* Rb5AtCl4 [C2/m]: HSE06 hybrid DFT calculated Eg^dir 4.40 eV, calculated band gap with SOC 3.77 eV, calculated lowest direct energy gap with spin–orbit effects 3.77 eV
* α-quartz SiO2 [P3221], F on O's site next to a vacancy of O: HSE06 hybrid DFT net magnetic moment of the defect with charge +1 0 μB, net magnetic moment of the defect with charge 0 1 μB, net magnetic moment of the defect with charge -1 0 μB
* Im-3m Cs(110) on Fddd Sc2Se3(111): r2SCAN+rVV10 minimum interfacial distance 3.32 angstrom, interfacial dipole shift -2.96 eV
* tetragonal LaAu5Zn [No. 119]: r2SCAN meta-GGA plasma frequency ωp 4.11 eV, r.m.s. Fermi speed 5.91 ×10⁵ m/s, bulk resistivity × electron mean free path 17.9 ×10⁻¹⁶ Ω m², lowest plasma frequency ωp 4.11 eV, largest intraband plasma frequency 4.12 eV, ρ0λ along the best axis 17.0 ×10⁻¹⁶ Ω m²
* Ru2AlSn [P4/mmm]: r2SCAN meta-GGA plasma frequency ωp 5.89 eV, r.m.s. Fermi speed 7.93 ×10⁵ m/s, bulk resistivity × electron mean free path 12.1 ×10⁻¹⁶ Ω m², lowest plasma frequency ωp 5.86 eV, largest intraband plasma frequency 5.94 eV, ρ0λ along the best axis 11.3 ×10⁻¹⁶ Ω m²
* monoclinic Ag8Sn3 [No. 12], (100) surface, 13.6 Å thin film: DFT-LDA DOS near EF (about ±0.2 eV) 0.318 states/eV per atom
* Mg3Al2Se6 [R3]: r2SCAN meta-GGA elastic-constant Debye temperature TD 252.8 K
* amorphous 32.5In2O3-24.8Al2O3-29.1SnO2-13.7Ga2O3 (mol%): r2SCAN+rVV10 (remark: a learned potential made the glass; this method failed its lab check; its conductivities tend to be low) Allen-Feldman thermal conductivity at 100 K 0.416 W/m·K, Allen-Feldman thermal conductivity at 150 K 0.569 W/m·K, Allen-Feldman thermal conductivity at 200 K 0.680 W/m·K, Allen-Feldman thermal conductivity at 250 K 0.760 W/m·K, Allen-Feldman thermal conductivity at 400 K 0.888 W/m·K, Allen-Feldman thermal conductivity at 500 K 0.928 W/m·K
* monoclinic CuMnGaSe3 [No. 8]: r2SCAN meta-GGA formation energy per atom -0.68 eV per atom
* 6H-perovskite Ba3MgRu2O9: r2SCAN meta-GGA maximum phonon frequency 766 1/cm, average phonon wavenumber 315 1/cm, Debye temperature from the first moment of the phonon density of states 604 K, largest gap in the phonon spectrum 30 1/cm, phonon zero-point energy EZP 58.6 meV per atom, specific heat cv at 298 K 0.384 kJ/(kg K)
* hexagonal Y6PtIn2 [No. 189]: r2SCAN meta-GGA plasma frequency ωp 2.69 eV, r.m.s. Fermi speed 3.45 ×10⁵ m/s, bulk resistivity × electron mean free path 26.7 ×10⁻¹⁶ Ω m², lowest plasma frequency ωp 1.47 eV, largest intraband plasma frequency 4.18 eV, ρ0λ along the best axis 12.0 ×10⁻¹⁶ Ω m²
* monoclinic CaZn3O4 [No. 8], substitutional Li impurity at the Zn site (LiZn), at (0.24, 0, 0.89), Wyckoff 2a: r2SCAN with HSE06 band edges zero-phonon transition energy for electron capture by the q = 0 defect 2.10 eV, structural relaxation energy after a defect of charge 0 captures an electron 0.63 eV, mean phonon energy of the q → q − 1 electron-capture transition with q = 0 47 meV, lower-bound Huang-Rhys factor for capture of an electron by the defect with charge 0 13.4, classical barrier for nonradiative electron capture in the 0 charge state 0.85 eV, luminescence band maximum for radiative capture of an electron by the defect with charge 0 1.46 eV
* YTi2Pt9 [P4/mmm]: r2SCAN meta-GGA interband contribution to ε2 at 3 eV 30, interband contribution to ε2 at 5 eV 8.2
* tetradymite (Bi2Te2S) [R-3m]: r2SCAN+D3(BJ) lowest zone-center optical phonon frequency (negative if imaginary) 36.01 1/cm
* hexagonal SrPd6Al4 [No. 187]: r2SCAN meta-GGA Pd–Al nearest-neighbor distance 2.52 angstrom, Sr–Pd nearest-neighbor distance 3.22 angstrom
* monoclinic Mg4Ga5 [No. 12]: r2SCAN meta-GGA elastic modulus c11 94.1 GPa, elastic modulus c12 28.6 GPa, elastic modulus c13 49.4 GPa, elastic modulus c22 95.0 GPa, elastic modulus c23 36.0 GPa, elastic modulus c33 69.7 GPa